{"formula": "HfNiP", "sg": "P63/mmc, no. 194", "xc": "PBEsol+DMFT", "electronic specific heat coefficient Cel/T [mJ/(mol K²)]": 4.566}
{"formula": "Nb2S3O", "sg": "Pm, no. 6", "xc": "PBEsol+DMFT", "electronic specific heat coefficient Cel/T [mJ/(mol K²)]": 8.814}
{"formula": "Ni5Ir", "sg": "P4/mmm", "xc": "PBEsol+DMFT", "electronic specific heat coefficient Cel/T [mJ/(mol K²)]": 67.08}
{"formula": "MgIn2Ru3Co6C3", "sg": "C2/m", "xc": "PBEsol+DMFT", "electronic specific heat coefficient Cel/T [mJ/(mol K²)]": 63.06}
{"formula": "ordered SrNiSi2.5Ge0.5", "sg": "Amm2, no. 38", "xc": "PBEsol+DMFT", "electronic specific heat coefficient Cel/T [mJ/(mol K²)]": 3.830}
{"formula": "Ti4C3Sn", "sg": "R-3m, no. 166", "xc": "PBEsol+DMFT", "electronic specific heat coefficient Cel/T [mJ/(mol K²)]": 9.000}
{"formula": "Hf4NiGaN2", "sg": "P-6m2, no. 187", "case": "on the lattice of Hf4ZnGaN2", "xc": "PBEsol+DMFT", "electronic specific heat coefficient Cel/T [mJ/(mol K²)]": 12.280}
{"formula": "Fe6AlCd", "sg": "Pm-3", "case": "1 + 1 superlattice", "xc": "PBEsol+DMFT", "electronic specific heat coefficient Cel/T [mJ/(mol K²)]": 266.40}
{"formula": "WNbCSi", "sg": "Pmm2, no. 25", "xc": "PBEsol+DMFT", "electronic specific heat coefficient Cel/T [mJ/(mol K²)]": 4.424}
{"formula": "ordered Hf0.75Ti0.25Se1.75Te0.25", "sg": "P3m1, no. 156", "case": "on the lattice of Hf3ZrSe7Te", "xc": "PBEsol+DMFT", "electronic specific heat coefficient Cel/T [mJ/(mol K²)]": 0.723}
{"formula": "PtV2S6", "sg": "C2/m, no. 12", "xc": "PBEsol+DMFT", "electronic specific heat coefficient Cel/T [mJ/(mol K²)]": 5.049}
{"formula": "NbFe4B2", "case": "(100)-oriented film, about 8 Å thick (on the ordered crystal's own axes), with Os for the outermost Fe", "xc": "PBEsol+DMFT", "electronic specific heat coefficient Cel/T [mJ/(mol K²)]": 24.808}